At the r2SCAN+rVV10 level, Mo2Hf in Fd-3m shows a volume of the conventional unit cell (24 atoms) of 427.2 Å³.
According to PBEsol, Sn6CuAu3Ni2 in P-31m has a unit cell volume of 234.2 Å³ and a number of atoms in the cell of 12.
According to PBEsol, CoMnO4 in Imma has a unit cell volume of 247.6 Å³ and a number of atoms in the cell of 24.
At the r2SCAN level, ReCuSr2N4 in P21/m shows a unit cell volume (16 atoms) of 245.6 Å³.